First-principles data

Task: estimate the r2SCAN meta-GGA result for tetragonal calcium platinum nitride Ca₂PtN₂ (I4/mmm).
Answer: S_vib(50 K) 10.5 J/(mol K), S_vib(100 K) 36.0 J/(mol K), S_vib(200 K) 86.5 J/(mol K), S_vib(298 K) 125.0 J/(mol K), S_vib(600 K) 204.0 J/(mol K) and S_vib(1000 K) 265.5 J/(mol K)

Q: What does r2SCAN meta-GGA give for orthorhombic Ag₂GeSeS₂ (Cmc2₁)?
A: The S_vib(50 K) is 53.4 J/(mol K), the S_vib(100 K) is 108.0 J/(mol K), the S_vib(200 K) is 187.8 J/(mol K), the S_vib(298 K) is 241.8 J/(mol K), the S_vib(600 K) is 342.6 J/(mol K) and the S_vib(1000 K) is 418.2 J/(mol K).

Q: What does r2SCAN+rVV10 give for HgIBr (Cmc21)?
A: The S_vib(50 K) is 53.1 J/(mol K), the S_vib(100 K) is 93.9 J/(mol K), the S_vib(200 K) is 141.6 J/(mol K), the S_vib(298 K) is 170.7 J/(mol K), the S_vib(600 K) is 222.6 J/(mol K) and the S_vib(1000 K) is 260.7 J/(mol K).

Task: estimate the r2SCAN meta-GGA result for orthorhombic intermetallic Mn₂CoSn (Imm2).
Answer: S_vib(50 K) 11.6 J/(mol K), S_vib(100 K) 43.6 J/(mol K), S_vib(200 K) 98.0 J/(mol K), S_vib(298 K) 134.8 J/(mol K), S_vib(600 K) 202.4 J/(mol K) and S_vib(1000 K) 253.2 J/(mol K)

Q: What does r2SCAN meta-GGA give for cubic zirconium titanium nitride ZrTi₃N (Pm3̄m)?
A: The S_vib(50 K) is 6.5 J/(mol K), the S_vib(100 K) is 31.5 J/(mol K), the S_vib(200 K) is 84.5 J/(mol K), the S_vib(298 K) is 125.0 J/(mol K), the S_vib(600 K) is 205.5 J/(mol K) and the S_vib(1000 K) is 268.0 J/(mol K).

Task: estimate the r2SCAN meta-GGA result for orthorhombic thallium copper zirconium selenide TlCuZrSe₃ (Cmcm).
Answer: S_vib(50 K) 50.4 J/(mol K), S_vib(100 K) 114.0 J/(mol K), S_vib(200 K) 203.4 J/(mol K), S_vib(298 K) 259.8 J/(mol K), S_vib(600 K) 362.4 J/(mol K) and S_vib(1000 K) 438.6 J/(mol K)

Q: What does r2SCAN+rVV10 give for trigonal bismuth tin sulfide Bi₄SnS₇ (P3̄m1)?
A: The S_vib(50 K) is 78 J/(mol K), the S_vib(100 K) is 190 J/(mol K), the S_vib(200 K) is 358 J/(mol K), the S_vib(298 K) is 469 J/(mol K), the S_vib(600 K) is 673 J/(mol K) and the S_vib(1000 K) is 824 J/(mol K).

Task: estimate the r2SCAN+U result for orthorhombic lead manganese tin oxide PbMn₂SnO₈ (Cmmm).
Answer: S_vib(50 K) 11 J/(mol K), S_vib(100 K) 47 J/(mol K), S_vib(200 K) 133 J/(mol K), S_vib(298 K) 212 J/(mol K), S_vib(600 K) 389 J/(mol K) and S_vib(1000 K) 534 J/(mol K)